Computed values

We ran MACE-MPA-0 (machine-learned potential) on Ti2W2C3 (space group R3m) and found that its unit-cell volume (hexagonal axes) is 235.0 Å³ and its number of formula units Z is 3.
When Ba2BiPtO6 (space group Fm-3m) is calculated with DFT (PBEsol), the unit-cell volume is 598.4 Å³ and the number of atoms in the cell is 40.